Calculated properties

We ran MACE-MPA-0 (machine-learned potential) on hexagonal BaSrZn$_{2}$Ge$_{2}$ (space group P$\bar{6}$m2, no. 187) and found that its unit cell volume is 161.6 Å³ and its number of formula units Z is 1. When orthorhombic Mg$_{3}$CdO$_{4}$ (space group Cmmm, no. 65) is calculated with BEEF-vdW, the unit cell volume is 173.4 Å³, the number of formula units Z is 2 and the volume per atom is 10.84 Å³. We ran r2SCAN meta-GGA on trigonal NbWCN (space group P3m1, no. 156) and found that its unit cell volume is 42.88 Å³ and its number of formula units Z is 1. We ran DFT (PBEsol) on AgPtAu (space group C2/c) and found that its unit cell volume (Z = 4) is 193.5 Å³ and its volume per atom is 16.12 Å³.